crystal  space group  theory  remark  result
rock-salt magnesium selenide  Fm$\bar{3}$m  DFT-PBE  -  mean atomic volume 21 A^3/atom
Rb2NiMn2O6  C2/m  DFT-r2SCAN  the magnetic order is undecided  site magnetic moment (max.) 2.59 μB; spontaneous magnetization 0.32 T; E(lowest non-FM order) − E(FM) -36.5 meV per magnetic atom